First-principles data

orthorhombic Y$_{2}$ZrO$_{5}$ [No. 62] | DFT (r2SCAN) | conventional cell volume (Z = 4): 436.5 Å³